Calculations on pyrite-type nickel disulfide with r2SCAN, Reuss's bound at 300 K yield a bulk modulus B of 89 GPa. Experimentally, NiS2 (Pa-3) has a bulk modulus of 109 GPa (vaesite, isothermal, linear P-V fit to 4 GPa, static compression).
With r2SCAN+rVV10 shifted to the HSE06 gap, we obtain for ordered TlIn0.5Ga0.5Br3 (space group R-3) a calculated onset energy in excess of the band gap E_g of 0.41 eV, a direct absorption edge (α = 10 μm⁻¹) of 2.48 eV, a 589 nm absorption coefficient due to k-conserving transitions of 0.00 per μm and a maximum theoretical PV efficiency for a 0.5-micrometer-thick absorber (direct absorption only) of 10.8 %.